| crystal | symmetry | functional | cell volume [Å³] | number of atoms in the cell |
|---|---|---|---|---|
| KBa4Mg2Al3Bi | P-6m2 | r2SCAN meta-GGA | 389.3 | 11 |